Q: What does HSE06 hybrid DFT give for the (Ti$_{\mathrm{Zr}}$–Ga$_{\mathrm{Zr}}$) defect complex in monoclinic zirconium dioxide (remark: a level of Ga_Zr–Ti_Zr may be missing)?
A: The binding energy of the complex (positive = bound) for Fermi energy at mid-gap is 0.14 eV and the binding energy of the complex (positive = bound) for neutral pair from neutral constituents is 0.18 eV.

Q: What does r2SCAN+rVV10 give for tetragonal Bi$_4$Tl$_{15}$K in P4/mmm?
A: The shear modulus μ is 9 GPa and the Young modulus is 26 GPa.

Q: What does r2SCAN meta-GGA give for tetragonal Y$_2$GeS in I4$_1$/amd?
A: The band center ε_3p − E$_F$ of occupied S states is -4.33 eV.

Task: estimate the r2SCAN+rVV10 result for hexagonal TaSnTe$_2$ in P$\bar{6}$m2.
Answer: Re ε$_r$ at 633 nm wavelength 4.4 and imaginary relative permittivity (2nk) at 633 nm 15

Task: estimate the r2SCAN meta-GGA result for Ta3Al2C in P4132 (at 600 K).
Answer: phonon frequency below which 50% of the heat is carried 66 1/cm and phonon frequency below which 90% of the heat is carried 116 1/cm

Q: What does r2SCAN meta-GGA give for orthorhombic Rh$_6$Ti$_5$Mg in Immm?
A: The Ti 3d contribution to N(E$_F$) in states per eV per Ti atom is 1.26 and the Rh 4d contribution to N(E$_F$) in states per eV per Rh atom is 0.71.

Task: estimate the r2SCAN meta-GGA result for tetragonal Pd$_{12}$MnLa$_3$ in P4/mmm.
Answer: La 5d contribution to N(E$_F$) in states per eV per La atom 0.35, La 4f contribution to N(E$_F$) in states per eV per La atom 0.026, Mn 3d contribution to N(E$_F$) in states per eV per Mn atom 0.19 and Pd 4d contribution to N(E$_F$) in states per eV per Pd atom 0.31

Task: estimate the r2SCAN meta-GGA result for cubic Sn$_3$FeSe in Pm$\bar{3}$m.
Answer: barycentre of the filled part of the Se 4p band referenced to the valence band edge E$_v$ -1.60 eV